Simulation summary

CuCrO4 [Cmcm] was studied in r²SCAN+U, where its volume of the unit cell equals 282.0 Å³ and its number of formula units Z equals 4.
Within DFT (PBEsol), SrCa2PbTe4 [P2/m] is found to have a cell volume V (Z = 1) of 265.4 Å³.
Ba2CuAgNi2F12 [C2] was studied in DFT (PBEsol), where its unit cell volume equals 561.6 Å³, its number of formula units Z equals 2 and its volume per atom equals 15.60 Å³.
KPuF6 [P-31c] was studied in r²SCAN+U, where its unit cell volume (Z = 2) equals 315.2 Å³.
Within r²SCAN+U+rVV10, RbFeI4 [P-1] is found to have a unit-cell volume of 508.7 Å³ and a number of formula units Z of 2.
Within DFT (r2SCAN), FeCo5 [C2/m] is found to have a cell volume V (12 atoms) of 131.8 Å³.
SrAg2Bi2 [P4/nmm] was studied in DFT (r2SCAN), where its cell volume V equals 284.1 Å³ and its number of atoms in the cell equals 10.
FeAgAl2 [Fm-3m] was studied in DFT (r2SCAN), where its cell volume V equals 226.7 Å³ and its number of atoms in the cell equals 16.
Within DFT (PBE), monoclinic Cu2GeS3 [Cc] is found to have a unit-cell volume of 464.3 Å³ and a number of formula units Z of 4.
FeAuAs4 [P2/m] was studied in BEEF-vdW, where its unit cell volume equals 112.4 Å³ and its number of formula units Z equals 1.
Ni2PdSn [P63/mmc] was studied in hybrid DFT (HSE06), where its cell volume V equals 114.8 Å³ and its number of atoms in the cell equals 8.
Within rVV10, NaCl-type HfC is found to have a cell volume V of 102.6 Å³ and a number of formula units Z of 4.
Within DFT (r2SCAN), RbK3Na2As2 [P3m1] is found to have a unit cell volume of 265.8 Å³ and a number of formula units Z of 1.
Hf2Mn3Ir [R-3m] was studied in DFT (r2SCAN) (remark: not the ground state), where its unit cell volume (hexagonal axes) equals 289.4 Å³, its number of atoms in the cell equals 18 and its volume per atom equals 16.08 Å³.
Ac2O2Se [P-3m1] was studied in DFT (PBEsol), where its unit cell volume (Z = 1) equals 112.0 Å³ and its volume per atom equals 22.40 Å³.
Within PET-MAD-S 1.6 (machine-learned potential), NiSi2 [Fm-3m] is found to have a conventional cell volume of 154.8 Å³ and a number of formula units Z of 4.
Within DFT (PBEsol), Mg3PdGa2Al3 [P-62m] is found to have a volume of the conventional unit cell (9 atoms) of 158.9 Å³.
K3Ta2AsSe11 [Cc] was studied in vdW-DF-cx, where its volume of the unit cell equals 1851 Å³ and its number of formula units Z equals 4.
KDy2CuO4 [P63/mmc] was studied in r²SCAN+U, where its conventional cell volume (Z = 2) equals 250.4 Å³.
ordered PbS0.25Se0.25Te0.5 [Pmmm] was studied in DFT (r2SCAN), where its unit cell volume (8 atoms) equals 253.8 Å³ and its volume per atom equals 31.72 Å³.
Within DFT (r2SCAN), Na2Li2Au [P4/nmm] is found to have a cell volume V of 253.5 Å³, a number of formula units Z of 2 and a volume per atom of 25.35 Å³.
Within DFT-LDA, Rb2LiNF6 [Fm-3m] is found to have a unit-cell volume (40 atoms) of 478.8 Å³ and a volume per atom of 11.97 Å³.
FeC2N2Te2 [C2/m] was studied in rev-vdW-DF2, where its unit-cell volume equals 256.1 Å³ and its number of atoms in the cell equals 14.
CdTi4P4S [I4/mmm] was studied in MACE-MPA-0 (machine-learned potential), where its cell volume (Z = 2) equals 385.6 Å³.